DFT results

Ni0.25Co0.75Ta2O6 (space group P42/mnm), random alloy
functional: HSE06
calculated VBM–CBM gap: 3.93 eV

C8TaTi7 (space group Fm-3m, no. 225), (100)-oriented surface
functional: r2SCAN
surface energy: 1.75 J/m^2

CoHfNiPt (space group Pmmm, no. 47)
functional: r2SCAN
magnitude of C_Q(Co): 34.4 MHz
highest ν_NQR(Co): 7.17 MHz
electric field gradient asymmetry η at the nickel nucleus: 0.75

HfMg2N6Ta3 (space group C2/m, no. 12)
functional: r2SCAN
average QTAIM charge of Mg: 1.73 e
average QTAIM charge of Hf: 2.23 e
average QTAIM charge of Ta: 2.04 e
average QTAIM charge of N: -1.97 e

AmFeNaO6W (space group P2_1, no. 4)
functional: r2SCAN+U
principal EFG component V_zz at the Na site: 0.70 ×10²¹ V/m²
electric field gradient asymmetry η at the sodium nucleus: 0.89
magnitude of C_Q(Na): 1.76 MHz
highest ν_NQR(Na): 0.990 MHz
principal EFG component V_zz at the Fe site: 17.7 ×10²¹ V/m²
electric field gradient asymmetry η at the iron nucleus: 0.12

ordered Ba0.5Sr0.5MgF4 (space group I-4, no. 82), T = 300 K
functional: r2SCAN
cubic anharmonic force as a percentage of the harmonic force at classical thermal displacements: 22
four-phonon share of heat-carrying phonon scattering in per cent: 13
tunnelling contribution as a percentage of thermal conductivity: 39

CrGaSe3 (space group P-1, no. 2), Ge replacing Ga, 1 in every 6 substituted
functional: r2SCAN
calculated largest eigenvalue gap in the neighborhood of the Fermi level: 0.226 eV
calculated ε(lowest unoccupied) − ε(highest occupied): 0.226 eV

F-43m SiC(111)B on I41/a SrAu2O4(100)
functional: r2SCAN+rVV10
work of separation W_sep: 5.34 J/m^2
shortest distance across the interface: 1.44 Å
dipole potential step across the interface: 0.16 eV